DFT results

amorphous TiO2-Ta2O5-GeO2 (molar ratio 49.4:17.6:32.9)
functional: r²SCAN+rVV10
remark: a learned potential made the glass
dens.: 5.222 g/cc
elastic modulus: 86.904 GPa
⟨CN_cation⟩: 5.196
mean nearest-neighbour bond distance: 1.893 Å
energy of formation ΔE_f: -2.771 eV atom⁻¹

amorphous Al2O3-TiO2-La2O3 (molar ratio 69.3:24.6:6.1)
functional: r²SCAN+rVV10
remark: a learned potential made the glass
mass density ρ_m: 3.58 g/cc

Sc3Zn2AlN (space group Fd-3m)
functional: PBEsol
crystallographic density D_x: 4.75 g/cc
signed distance to the hull of all other phases (positive above): -4 meV per atom
DOS(E_F): 0.55 per eV per atom

CsRbNaIrCl6 (space group F-43m, cubic)
functional: r2SCAN
crystallographic density D_x: 4.007 g/cc
average nearest-neighbor distance: 2.654 Å
a: 10.23 Å
mean Rb–neighbor distance (12 nearest neighbors): 3.623 Å
mean Cs–neighbor distance (12 nearest neighbors): 3.623 Å

Ag2VO2(PO4) (space group C2/m, monoclinic)
functional: r2SCAN
crystallographic density D_x: 5.36 g/cc

SrPd2As2 (space group I4/mmm, tetragonal)
functional: r²SCAN+rVV10
crystallographic density D_x: 7.63 g/cc
signed distance to the hull of all other phases (positive above): -4 meV per atom
cohesive energy: 4.24 eV atom⁻¹
DOS(E_F): 0.36 per eV per atom

amorphous Zn52Sn48 oxide
functional: r²SCAN+rVV10
remark: a learned potential made the glass
dens.: 6.224 g/cc
elastic modulus: 119.125 GPa
⟨CN_cation⟩: 5.116
mean nearest-neighbour bond distance: 2.038 Å
energy of formation ΔE_f: -1.687 eV atom⁻¹

amorphous Al32Mg29Si23Sc16 oxide
functional: a learned potential
dens.: 2.916 g/cc
number density of atoms: 82.063 atoms/nm³
⟨CN_cation⟩: 4.627

Cd4TeSeS2 (space group I-42m, tetragonal)
functional: r²SCAN+rVV10
crystallographic density D_x: 5.33 g/cc
signed distance to the hull of all other phases (positive above): 24 meV per atom
cohesive energy: 2.76 eV atom⁻¹

Ba3H5I (space group R3m, rhombohedral)
functional: r²SCAN+rVV10
crystallographic density D_x: 4.41 g/cc
signed distance to the hull of all other phases (positive above): 65 meV per atom
cohesive energy: 3.08 eV atom⁻¹

clinopyroxene MgGeO3
functional: r²SCAN+rVV10
crystallographic density D_x: 4.47 g/cc
signed distance to the hull of all other phases (positive above): 3 meV per atom
cohesive energy: 5.29 eV atom⁻¹
expt.: MgGeO3 (ilmenite, R-3): density = 4.97 g/cm³

amorphous TiO2-SiO2 (molar ratio 53:47)
functional: r²SCAN+rVV10
remark: a learned potential made the glass
dens.: 2.920 g/cc
elastic modulus: 78.736 GPa
⟨CN_cation⟩: 4.564
mean nearest-neighbour bond distance: 1.772 Å
energy of formation ΔE_f: -3.109 eV atom⁻¹